Calculations on CrMoO6Sr2 [Fm-3m] with HSE06 yield a unit cell volume of 478.4 Å³ and a number of formula units Z of 4.